| Compound | Symmetry | Functional | Magnetic moment [μB/formula unit] |
|---|---|---|---|
| rhombohedral Y3O3N | R-3m, no. 166 | DFT-HSE06 | 0.00 |